Calculated properties

Within r2SCAN+SOC, Nb4W2Si3Ge [Cm, No. 8] (remark: doubtful: it includes the strain energy of another functional's geometry) is found to have a configurational energy (Amm2 ordering taken as zero) of 1.247 meV per atom. InF (indium monofluoride) [I4/mmm, No. 139] was studied in rVV10, where its lowest Γ-point phonon frequency excluding acoustic modes (imaginary reported as negative) equals -33.03 cm-1. TiZn2Sn intermetallic [P4/mmm, No. 123] was studied in r2SCAN meta-GGA, where its electric field gradient V_zz at Ti equals -1.59 ×10²¹ V/m², its η_Q(Ti) equals 0.00, its magnitude of the Ti quadrupole coupling constant equals 9.50 MHz, its max. NQR freq. (Ti) equals 2.04 MHz, its electric field gradient V_zz at Zn equals 4.33 ×10²¹ V/m² and its η_Q(Zn) equals 0.70. Within r2SCAN meta-GGA, ScPd5Sn intermetallic [P4/mmm, No. 123] is found to have a 3d-projected local density of states at the Fermi level per eV per scandium atom of 0.25, a 4d-projected local density of states at the Fermi level per eV per palladium atom of 0.068, a 5s-projected local density of states at the Fermi level per eV per tin atom of 0.070 and a 5p-projected local density of states at the Fermi level per eV per tin atom of 0.28. CuAu6In3 intermetallic [R-3, No. 148] was studied in r2SCAN meta-GGA, where its Cu–Au nearest-neighbor distance equals 2.60 Å and its Au–In nearest-neighbor distance equals 2.83 Å. Within HSE06 hybrid DFT, Cs2(N3)I [P4/mbm, No. 127] is found to have a calculated VBM–CBM gap of 5.32 eV. La3Co2In3 intermetallic [C2/m, No. 12] was studied in r2SCAN meta-GGA, where its bulk modulus K equals 60 GPa. Na2GaAlSn4 intermetallic [P21, No. 4] was studied in HSE06 hybrid DFT, where its calculated VBM–CBM gap equals 0.62 eV. Within HSE06 hybrid DFT, Ce on Sc's site in pyrochlore Sc2Si2O7 [Fd-3m] is found to have an ε(0/+1) − E_v of 2.96 eV and an E_c − ε(0/+1) of 2.72 eV. Within r2SCAN+SOC, Hg2ZnS3 (mercury zinc sulfide) [Cmc21, No. 36] (remark: The undoped crystal's own electrons and holes change the coefficient by 10 μV/K or more up to 10¹⁸ per cm³ at 600 K and up to 10¹⁹ at 900 K, and the second set's often at heavier doping and lower temperature too. Those values, of which some even have their sign reversed, hang on the gap, and on giving electrons and holes the same relaxation time. r2SCAN usually makes a gap too narrow. HSE06 gives these bands a gap of 1.25 eV) is found to have a σ_a/τ (undoped, 600 K) of 0.010 ×10¹⁸ per Ω m s, a σ_a/τ (undoped, 900 K) of 0.14 ×10¹⁸ per Ω m s, an undoped conductivity σ along lattice vector b divided by scattering time τ at 600 K of 0.010 ×10¹⁸ per Ω m s, an undoped conductivity σ along lattice vector b divided by scattering time τ at 900 K of 0.14 ×10¹⁸ per Ω m s, an undoped electrical conductivity over relaxation time along the c axis at 600 K of 0.0098 ×10¹⁸ per Ω m s and an undoped electrical conductivity over relaxation time along the c axis at 900 K of 0.13 ×10¹⁸ per Ω m s. Hf2Ti3In3 intermetallic [Immm, No. 71] was studied in r2SCAN meta-GGA, where its shear elastic modulus equals 54.2 GPa, its modulus of elasticity equals 138 GPa, its Poisson ratio (ν) equals 0.27, its ρ equals 8.76 g/cm³, its hydrostatic bulk modulus equals 102 GPa and its elastic anisotropy index Aᵁ equals 1.1. Within r2SCAN+rVV10, Ca5SnSe6 (calcium tin selenide) [C2/m, No. 12] is found to have an elastic constant C11 of 97.1 GPa, an elastic constant C12 of 27.9 GPa, an elastic constant C13 of 37.0 GPa, an elastic constant C22 of 97.3 GPa, an elastic constant C23 of 36.9 GPa and an elastic constant C33 of 87.7 GPa. SrY4Pd5 intermetallic [P4/mmm, No. 123] was studied in r2SCAN meta-GGA, where its mean atoms-in-molecules (AIM) charge on Sr equals 1.28 e, its mean atoms-in-molecules (AIM) charge on Y equals 1.66 e and its mean atoms-in-molecules (AIM) charge on Pd equals -1.58 e. Within HSE06 hybrid DFT, Ag2HgSnTe2S2 [C2] is found to have a calculated E_g^dir of 0.65 eV. CuAmF6 [Fm-3m] was studied in r2SCAN meta-GGA, where its μ_0M equals 0.33 T. LaCuGa intermetallic [C2/m, No. 12] was studied in r2SCAN meta-GGA, where its magnitude of the Cu quadrupole coupling constant equals 25.8 MHz, its max. NQR freq. (Cu) equals 13.1 MHz, its electric field gradient V_zz at Ga equals 4.89 ×10²¹ V/m², its η_Q(Ga) equals 0.23, its magnitude of the Ga quadrupole coupling constant equals 20.2 MHz and its max. NQR freq. (Ga) equals 10.2 MHz. Within HSE06 hybrid DFT, a F–La defect pair (F_O–La_Al) in α-alumina [R-3c, No. 167] is found to have an ε(+1/+2) − E_v of 0.49 eV, an E_c − ε(+1/+2) of 7.62 eV, an ε(−1/+1) − E_v of 6.96 eV and an E_c − ε(−1/+1) of 1.15 eV. ordered FrI0.25Br0.75 [Cmmm, No. 65] was studied in r2SCAN+rVV10, where its conduction-band effective mass equals 0.34 m_e. Within r2SCAN meta-GGA, Li3CmBi2 [P-3m1] is found to have a formation energy with SOC of -0.740 eV/atom and a N(E_F) including spin-orbit coupling of 0.07 per eV per atom. Within r2SCAN and r2SCAN+rVV10, Ga2TeSe2 [Cc] (remark: signs depend on the cell's orientation) is found to have a r53 of 0.93 pm/V, a r62 of 0.50 pm/V, a r21 of 0.45 pm/V and a r31 of -0.11 pm/V. CdIn2Br2Cl2 [C2/m, No. 12] was studied in r2SCAN+rVV10, where its conduction-band effective mass equals 0.51 m_e. C5H5CoN7O2 [P21/c, No. 14] was studied in r2SCAN+rVV10, where its effective electron mass in the c direction equals 3.2 m_e, its electron effective mass perpendicular to the bc plane equals 33 m_e and its effective electron mass in the b direction equals 43 m_e. Within r2SCAN+rVV10, Ag5Os2Cl12 (silver osmium chloride) [P-1, No. 2] is found to have an electronic DOS at the Fermi energy of 0.31 per eV per atom. A neutral Ga vacancy defect (v_Ga) in Ti2GaC MAX phase [P63/mmc, No. 194] (gallium-rich environment) was studied in r2SCAN meta-GGA, where its defect formation enthalpy ΔH_f equals 2.81 eV.